BeCr2O4 (Fd-3m), temperature: 300 by r²SCAN+U => 4-phonon to total scattering rate ratio τ_4ph⁻¹/τ_tot⁻¹ for heat-carrying modes (phonon BTE, r2SCAN+U, 300 K) 3.9 %, MFP above which phonons contribute half of κ_L at 300 K from the Boltzmann transport equation with r²SCAN+U 107.1 nm